Computed values

Task: estimate the HSE06 result for trigonal GaSiAsS in P3m1, #156.
Answer: electronic permittivity 7.36, refractive index 2.71, birefringence 0.525, reflectance below the gap 0.213 and electronic polarisability 14.6 Å³ per formula unit

Task: estimate the r2SCAN result for cubic TiW in Fd$\bar{3}$m, #227.
Answer: density 11.94 g/cm³, energy above competing phases 37 meV/atom, cohesive energy 6.34 eV/atom and states at Fermi level 1.38 per eV per atom

Task: estimate the r2SCAN result for monoclinic La$_{8}$CuAu$_{2}$ in C2/m, #12.
Answer: plasma frequency 2.45 eV, rms Fermi velocity 2.78 ×10⁵ m/s, resistivity times mean free path 24.5 ×10⁻¹⁶ Ω m², lowest plasma frequency 2.23 eV, highest plasma frequency 2.70 eV and resistivity times mean free path along best axis 21.4 ×10⁻¹⁶ Ω m²

Q: What does HSE06 give for RbCeIn2I6 in R3?
A: The sizes of the largest moments within atomic spheres (Ce) is 1.01 μB.

Q: What does TM give for MgRh2In in Fm-3m?
A: The volume is 15.5 Å³/atom.

Task: estimate the r2SCAN with HSE06 band edges result for N on O's site in CaMg(AsO4)F in C2/c (site 8f at 0.11 0.22 0.62).
Answer: zero phonon line (electron capture at charge 0) 3.39 eV, relaxation energy (electron capture at charge 0) 1.58 eV, mean phonon energy (electron capture at charge 0) 55 meV, lower bound on the Huang Rhys factor (electron capture at charge 0) 28.7, classical barrier to nonradiative capture (electron capture at charge 0) 0.52 eV and emission peak if radiative (electron capture at charge 0) 1.81 eV

Q: What does r2SCAN with HSE06 band edges give for Li on Zn's site in CaZn2As2 in P-3m1 (in the growth that favours it most)?
A: The formation energy with Fermi level in mid gap is -0.68 eV.

Task: estimate the HSE06 result for monoclinic Na$_{5}$GeP$_{3}$ in P2$_{1}$/c, #14.
Answer: computed least direct gap 1.86 eV and computed band gap with spin-orbit coupling 1.75 eV

Q: What does r2SCAN + SOC give for breyite (CaSiO3) in P-1?
A: The valence spin splitting is 0.00 meV, the valence spin splitting coefficient α is 0.00 eV Å, the conduction spin splitting is 0.00 meV and the conduction spin splitting coefficient α is 0.00 eV Å.

Q: What does r2SCAN + SOC give for tetragonal Sr$_{3}$In$_{2}$O$_{6}$ in I4/mmm, #139?
A: The undoped conductivity over relaxation time (a, 900 K) is 0.0011 ×10¹⁸ per Ω m s and the undoped conductivity over relaxation time (c, 900 K) is 0.00024 ×10¹⁸ per Ω m s.

Q: What does r2SCAN give for tetragonal YbGa$_{6}$ in P4/nbm, #125?
A: The reflectance (450 nm) is 63 %, the reflectance (550 nm) is 64 %, the reflectance (633 nm) is 62 % and the reflectance (650 nm) is 61 %.

Task: estimate the r2SCAN+rVV10 result for Pna21 ZnCl2(010) on F-43m ZnS(110).
Answer: work of separation 0.604 J/m², shortest distance across 2.26 Å and interface dipole 0.472 eV